ordered NaGa0.5Al0.5Te2 (I-42m) was studied in HSEsol, where its calculated least direct gap equals 1.43 eV, its calculated band gap with spin-orbit coupling equals 1.23 eV, its density equals 4.85 g/cm³ and its energy above competing phases equals 1 meV/atom.

Within HSE06, Cs2HfI6 (cesium hafnium iodide) (Fm-3m) is found to have a calculated least direct gap of 3.02 eV.